TiV2Mo6 [C2/m] was studied in r²SCAN, where its E_above_hull equals 26 meV/atom, its cohesive energy E$_c$ equals 5.42 eV per atom, its DOS(E$_F$) equals 0.63 per eV per atom, its bare electronic specific heat coefficient γ equals 13.32 mJ/(mol K²) and its density equals 8.88 g/cm³.

Within r²SCAN, rhombohedral Sr$_3$Ag$_7$Al$_2$ [R$\bar{3}$m, rhombohedral] is found to have an E_above_hull of 74 meV/atom, a cohesive energy E$_c$ of 2.93 eV per atom, a DOS(E$_F$) of 0.47 per eV per atom, a bare electronic specific heat coefficient γ of 13.3 mJ/(mol K²) and a density of 6.66 g/cm³.

Within r²SCAN, triclinic Zr$_{23}$S$_{32}$ [P1, triclinic] is found to have an E_above_hull of 58 meV/atom, a cohesive energy E$_c$ of 5.91 eV per atom, a DOS(E$_F$) of 0.29 per eV per atom, a bare electronic specific heat coefficient γ of 37.9 mJ/(mol K²) and a density of 4.65 g/cm³.

Within r²SCAN, hexagonal CrRuP [P$\bar{6}$2m, hexagonal] is found to have an E_above_hull of 50 meV/atom, a cohesive energy E$_c$ of 4.97 eV per atom, a DOS(E$_F$) of 0.39 per eV per atom, a bare electronic specific heat coefficient γ of 2.73 mJ/(mol K²) and a density of 7.69 g/cm³.

cubic Ba$_4$Bi$_3$MnO$_{12}$ [Im$\bar{3}$m, cubic] was studied in r²SCAN, where its E_above_hull equals 70 meV/atom, its cohesive energy E$_c$ equals 4.70 eV per atom, its DOS(E$_F$) equals 0.05 per eV per atom, its bare electronic specific heat coefficient γ equals 2.2 mJ/(mol K²), its density equals 7.71 g/cm³ and its formation energy with SOC equals -2.009 eV per atom.

tetragonal Mn$_2$Fe$_2$IrPtAl$_2$ [P$\bar{4}$m2, tetragonal] was studied in r²SCAN, where its E_above_hull equals 108 meV/atom, its cohesive energy E$_c$ equals 4.95 eV per atom, its DOS(E$_F$) equals 0.41 per eV per atom, its bare electronic specific heat coefficient γ equals 7.76 mJ/(mol K²), its density equals 10.16 g/cm³ and its formation energy with SOC equals -0.472 eV per atom.

orthorhombic Fe$_5$Rh$_6$Pt [Cmmm, orthorhombic] was studied in r²SCAN, where its E_above_hull equals 37 meV/atom, its cohesive energy E$_c$ equals 5.32 eV per atom, its DOS(E$_F$) equals 0.50 per eV per atom, its bare electronic specific heat coefficient γ equals 14.0 mJ/(mol K²), its density equals 11.03 g/cm³ and its formation energy with SOC equals -0.184 eV per atom.

AgMn2S4 [P2/m] was studied in r²SCAN, where its E_above_hull equals 17 meV/atom, its cohesive energy E$_c$ equals 3.70 eV per atom, its DOS(E$_F$) equals 0.29 per eV per atom, its bare electronic specific heat coefficient γ equals 4.83 mJ/(mol K²) and its density equals 4.28 g/cm³.

monoclinic K$_3$La$_2$PaSe$_6$ [C2/m, monoclinic] was studied in r2SCAN+rVV10, where its E_above_hull equals 26 meV/atom, its cohesive energy E$_c$ equals 4.76 eV per atom, its DOS(E$_F$) equals 0.48 per eV per atom, its bare electronic specific heat coefficient γ equals 13.6 mJ/(mol K²), its density equals 4.91 g/cm³ and its formation energy with SOC equals -1.899 eV per atom.

Within r²SCAN, tetragonal Sc$_2$FeRh$_5$B$_2$ [P4/mbm, tetragonal] is found to have an E_above_hull of 0.0 meV/atom, a cohesive energy E$_c$ of 6.04 eV per atom, a DOS(E$_F$) of 0.27 per eV per atom, a bare electronic specific heat coefficient γ of 6.4 mJ/(mol K²) and a density of 8.65 g/cm³.

CoNiGe [P63/mmc] was studied in r²SCAN, where its E_above_hull equals 44 meV/atom, its cohesive energy E$_c$ equals 4.55 eV per atom, its DOS(E$_F$) equals 0.24 per eV per atom, its bare electronic specific heat coefficient γ equals 1.68 mJ/(mol K²) and its density equals 9.05 g/cm³.

Within r²SCAN, orthorhombic ScCoSi [Pnma, orthorhombic] is found to have an E_above_hull of 0.0 meV/atom, a cohesive energy E$_c$ of 5.26 eV per atom, a DOS(E$_F$) of 0.33 per eV per atom, a bare electronic specific heat coefficient γ of 2.34 mJ/(mol K²) and a density of 5.04 g/cm³.

Within r²SCAN, hexagonal VFeB$_4$ [P6/mmm, hexagonal] is found to have an E_above_hull of 96 meV/atom, a cohesive energy E$_c$ of 6.07 eV per atom, a DOS(E$_F$) of 0.15 per eV per atom, a bare electronic specific heat coefficient γ of 2.10 mJ/(mol K²) and a density of 5.41 g/cm³.

Within r²SCAN, tetragonal Ta$_2$RhPt [P4/mmm, tetragonal] is found to have an E_above_hull of 0.0 meV/atom, a cohesive energy E$_c$ of 7.39 eV per atom, a DOS(E$_F$) of 0.62 per eV per atom, a bare electronic specific heat coefficient γ of 5.80 mJ/(mol K²), a density of 17.29 g/cm³ and a formation energy with SOC of -0.630 eV per atom.

Within r2SCAN+U+rVV10, monoclinic Hg$_2$V$_3$Cl$_8$ [C2/m, monoclinic] is found to have an E_above_hull of 118 meV/atom, a DOS(E$_F$) of 0.46 per eV per atom, a bare electronic specific heat coefficient γ of 14.0 mJ/(mol K²), a density of 3.85 g/cm³ and a formation energy with SOC of -1.202 eV per atom.

Within r²SCAN, CuAu5Zn8 [I-4] is found to have an E_above_hull of 94 meV/atom, a cohesive energy E$_c$ of 2.45 eV per atom, a DOS(E$_F$) of 0.29 per eV per atom, a bare electronic specific heat coefficient γ of 9.5 mJ/(mol K²), a density of 11.73 g/cm³ and a formation energy with SOC of -0.113 eV per atom.

Zr2NiRh5 [Pbam] was studied in r²SCAN, where its E_above_hull equals 6 meV/atom, its cohesive energy E$_c$ equals 6.09 eV per atom, its DOS(E$_F$) equals 0.80 per eV per atom, its bare electronic specific heat coefficient γ equals 15.04 mJ/(mol K²) and its density equals 10.58 g/cm³.

rhombohedral Fe$_3$Co$_3$Si$_2$ [R3m, rhombohedral] was studied in r²SCAN, where its E_above_hull equals 0.0 meV/atom, its cohesive energy E$_c$ equals 5.07 eV per atom, its DOS(E$_F$) equals 0.18 per eV per atom, its bare electronic specific heat coefficient γ equals 3.36 mJ/(mol K²) and its density equals 7.66 g/cm³.

tetragonal La$_4$AgAu [P4/mcc, tetragonal] was studied in r²SCAN, where its E_above_hull equals 31 meV/atom, its cohesive energy E$_c$ equals 4.04 eV per atom, its DOS(E$_F$) equals 0.78 per eV per atom, its bare electronic specific heat coefficient γ equals 10.98 mJ/(mol K²), its density equals 7.51 g/cm³ and its formation energy with SOC equals -0.386 eV per atom.

MgMn2Rh3 [P4/mmm] was studied in r²SCAN, where its E_above_hull equals 8 meV/atom, its cohesive energy E$_c$ equals 4.53 eV per atom, its DOS(E$_F$) equals 0.78 per eV per atom, its bare electronic specific heat coefficient γ equals 11.04 mJ/(mol K²) and its density equals 8.67 g/cm³.

monoclinic La$_6$As$_2$P$_3$Te [C2/m, monoclinic] was studied in r2SCAN+rVV10, where its E_above_hull equals 4 meV/atom, its cohesive energy E$_c$ equals 5.58 eV per atom, its DOS(E$_F$) equals 0.21 per eV per atom, its bare electronic specific heat coefficient γ equals 5.9 mJ/(mol K²), its density equals 5.71 g/cm³ and its formation energy with SOC equals -1.862 eV per atom.

Within r2SCAN+rVV10, monoclinic Ba$_2$Y$_3$S$_6$ [C2/m, monoclinic] is found to have an E_above_hull of 39 meV/atom, a cohesive energy E$_c$ of 5.69 eV per atom, a DOS(E$_F$) of 0.25 per eV per atom, a bare electronic specific heat coefficient γ of 6.5 mJ/(mol K²) and a density of 4.04 g/cm³.

Within r²SCAN, rhombohedral Sc$_4$MgHf$_2$ [R$\bar{3}$m, rhombohedral] is found to have an E_above_hull of 43 meV/atom, a cohesive energy E$_c$ of 4.33 eV per atom, a DOS(E$_F$) of 0.72 per eV per atom, a bare electronic specific heat coefficient γ of 11.90 mJ/(mol K²), a density of 5.59 g/cm³ and a formation energy with SOC of 0.028 eV per atom.

Within r²SCAN, hexagonal Y$_3$NiPdCuAl$_3$ [P$\bar{6}$, hexagonal] is found to have an E_above_hull of 0.0 meV/atom, a cohesive energy E$_c$ of 4.65 eV per atom, a DOS(E$_F$) of 0.65 per eV per atom, a bare electronic specific heat coefficient γ of 13.86 mJ/(mol K²) and a density of 5.60 g/cm³.